Calculated properties

crystal; symmetry; case; method; remark; result; lab value
FeCoSi2; P2_1; -; PBEsol, quasi-harmonic to first order, at constant pressure, with the electrons' part, if any; -; constant-pressure heat capacity at 300 K calculated with PBEsol 86.8 J/(mol K); -
Si0.58B0.42OxNy glass (N/(N+O) = 0.18); -; -; r2SCAN+rVV10; a learned potential made the glass; "S_vib(300 K) 1.53 k_B per atom; zero-point vibrational energy (ZPVE) 116 meV/atom"; -
Cu4Au5Ge; P4/mmm; -; r²SCAN; -; "convex hull distance ΔE_hull 63 meV/atom; cohesive energy of the solid 3.64 eV/atom; total density of states (TDOS) at E_F 0.29 per eV per atom; Sommerfeld constant without mass enhancement 6.9 mJ/(mol K²); mass per unit volume 14.25 g/cm³; formation energy per atom including spin-orbit coupling 0.009 eV/atom"; -
YAl; Cmcm; -; r²SCAN; -; "convex hull distance ΔE_hull 9 meV/atom; cohesive energy of the solid 4.33 eV/atom; total density of states (TDOS) at E_F 0.56 per eV per atom; Sommerfeld constant without mass enhancement 2.66 mJ/(mol K²); mass per unit volume 4.09 g/cm³"; -
(100)-oriented Sc3Pd2 surface; P4/mbm; 10.9 Å film; PBEsol+DMFT; -; Sommerfeld constant 12.535 mJ/(mol K²); -
La3Pd7Cu2; R-3m; -; r²SCAN; -; "convex hull distance ΔE_hull 37 meV/atom; cohesive energy of the solid 4.71 eV/atom; total density of states (TDOS) at E_F 0.51 per eV per atom; Sommerfeld constant without mass enhancement 14.4 mJ/(mol K²); mass per unit volume 9.58 g/cm³"; -
MgZr2Ir2; P4/mbm; -; r²SCAN; -; "convex hull distance ΔE_hull 54 meV/atom; cohesive energy of the solid 6.21 eV/atom; total density of states (TDOS) at E_F 0.68 per eV per atom; Sommerfeld constant without mass enhancement 8.00 mJ/(mol K²); mass per unit volume 10.34 g/cm³; formation energy per atom including spin-orbit coupling -0.739 eV/atom"; -
TiAu4Ag; C2/m; on the lattice of HfAu4Ag; PBEsol+DMFT; -; Sommerfeld constant 13.590 mJ/(mol K²); -
Zr3Ni2AuAl3; P-62m; -; r²SCAN; -; "convex hull distance ΔE_hull 61 meV/atom; cohesive energy of the solid 5.15 eV/atom; total density of states (TDOS) at E_F 0.48 per eV per atom; Sommerfeld constant without mass enhancement 10.26 mJ/(mol K²); mass per unit volume 7.34 g/cm³; formation energy per atom including spin-orbit coupling -0.653 eV/atom"; -
Cr9Ru4; R-3m; -; r²SCAN; -; "convex hull distance ΔE_hull 278 meV/atom; cohesive energy of the solid 4.07 eV/atom; total density of states (TDOS) at E_F 1.00 per eV per atom; Sommerfeld constant without mass enhancement 30.7 mJ/(mol K²); mass per unit volume 9.02 g/cm³"; -
Gd2MoO6; I41/acd; -; r²SCAN; -; "molar heat capacity at constant volume at 50 K 36.0 J/(mol K); molar heat capacity at constant volume at 100 K 82.8 J/(mol K); molar heat capacity at constant volume at 200 K 142.2 J/(mol K); molar heat capacity at constant volume at 298 K 173.7 J/(mol K); molar heat capacity at constant volume at 600 K 207.9 J/(mol K); molar heat capacity at constant volume at 1000 K 217.8 J/(mol K)"; -
LaRhNiP2; P4/nmm; -; PBEsol+DMFT; -; Sommerfeld constant 4.240 mJ/(mol K²); -
anti-ThCr2Si2-type Ce2BiO2; I4/mmm; -; r²SCAN; -; "convex hull distance ΔE_hull 0.0 meV/atom; cohesive energy of the solid 6.05 eV/atom; total density of states (TDOS) at E_F 1.02 per eV per atom; Sommerfeld constant without mass enhancement 12.00 mJ/(mol K²); mass per unit volume 7.91 g/cm³; formation energy per atom including spin-orbit coupling -2.875 eV/atom"; -
TaW; P4/nmm; -; r²SCAN; -; "convex hull distance ΔE_hull 24 meV/atom; cohesive energy of the solid 8.04 eV/atom; total density of states (TDOS) at E_F 0.60 per eV per atom; Sommerfeld constant without mass enhancement 2.82 mJ/(mol K²); mass per unit volume 17.99 g/cm³; formation energy per atom including spin-orbit coupling -0.078 eV/atom"; -
MgZr2Au3; P4/mmm; -; r²SCAN; -; "convex hull distance ΔE_hull 59 meV/atom; cohesive energy of the solid 4.46 eV/atom; total density of states (TDOS) at E_F 0.55 per eV per atom; Sommerfeld constant without mass enhancement 7.74 mJ/(mol K²); mass per unit volume 11.61 g/cm³; formation energy per atom including spin-orbit coupling -0.597 eV/atom"; -
Cr3FeRh6; P2_1/m; -; r²SCAN; -; "convex hull distance ΔE_hull 36 meV/atom; cohesive energy of the solid 4.91 eV/atom; total density of states (TDOS) at E_F 0.91 per eV per atom; Sommerfeld constant without mass enhancement 21.5 mJ/(mol K²); mass per unit volume 10.23 g/cm³"; -
LaCuO2; P6_3/mmc; -; r2SCAN, quasi-harmonic to first order, at constant pressure, with the electrons' part, if any; -; C_P (r²SCAN, T = 300 K) 84.4 J/(mol K); -
Mn3GeN; Pm-3m; -; r²SCAN; -; "convex hull distance ΔE_hull 29 meV/atom; cohesive energy of the solid 4.04 eV/atom; total density of states (TDOS) at E_F 0.43 per eV per atom; Sommerfeld constant without mass enhancement 5.00 mJ/(mol K²); mass per unit volume 6.51 g/cm³"; -
L12 TiIr3; Pm-3m; +2% biaxial strain in the (111) plane; PBEsol+DMFT; -; Sommerfeld constant 7.148 mJ/(mol K²); -
BiPtSe; P213; -; r²SCAN; -; "convex hull distance ΔE_hull 0.0 meV/atom; cohesive energy of the solid 3.89 eV/atom; total density of states (TDOS) at E_F 0.47 per eV per atom; Sommerfeld constant without mass enhancement 3.36 mJ/(mol K²); mass per unit volume 11.66 g/cm³; formation energy per atom including spin-orbit coupling -0.318 eV/atom"; -
Y4HfN5; C2/m; -; r2SCAN, harmonic; -; "upper-to-lower edge frequency ratio of the lowest phonon band gap (r2SCAN, 1 if no gap) 1.09; r2SCAN-calculated energy of zero-point motion 57.7 meV/atom; vibrational entropy S_vib at 298 K (r2SCAN) 207 J/(mol K)"; -
KGaPH; P3m1; -; r2SCAN+rVV10, harmonic, at constant volume; -; isochoric heat capacity at 298 K from r2SCAN harmonic lattice dynamics 74.8 J/(mol K); -
rock salt titanium(III) nitride (TiN); -; -; PBEsol+DMFT; -; Sommerfeld constant 2.312 mJ/(mol K²); Sommerfeld coefficient 3.3 mJ/(mol K²) (B1, low-temperature specific heat)
VPd4Zn; P4/mmm; -; r²SCAN; -; "convex hull distance ΔE_hull 37 meV/atom; cohesive energy of the solid 4.12 eV/atom; total density of states (TDOS) at E_F 0.66 per eV per atom; Sommerfeld constant without mass enhancement 9.36 mJ/(mol K²); mass per unit volume 10.39 g/cm³"; -